Computed values

Calculations on the (01-12) surface of Mo6Co7 (R-3m) (ending in Mo2Co2 over Co) with DFT (r2SCAN) yield a work function φ of 4.54 eV.
Calculations on the (0 1 0) orthorhombic Al12FeMn surface (Amm2, #38) (outermost layer 4 Al, subsurface MnFeAl4) with DFT (r2SCAN) yield a work function φ of 3.93 eV.
Calculations on the (2 1 1) tetragonal AlPt8 surface (I4/mmm, #139) with DFT (r2SCAN) yield a work function φ of 5.14 eV.
Calculations on a (11-20) film of Mo2C (about 10 Å thick, with W for the outermost Mo) with DFT (PBEsol) yield a work function φ of 4.40 eV.
Calculations on the (11-20) rhombohedral AlCTi2 surface (R3m, #160) (film 4.5 angstroms in thickness) with DFT (r2SCAN) yield a work function φ of 3.59 eV.
Calculations on the (1 0 7) alpha-ThSi2-type Ge2La surface (I41/amd, #141) with DFT (r2SCAN) yield a work function φ of 3.75 eV.
With DFT (r2SCAN), we obtain for the (1 0 1) orthorhombic TbZn3 surface (Pnma, #62) (outermost layer TbZn, subsurface Zn) a work function φ of 3.59 eV.
Calculations on the (1 0 1) tetragonal Nb4NiP surface (P4/mcc, #124) (film 7.7 angstroms in thickness) with HISS yield a work function φ of 4.11 eV.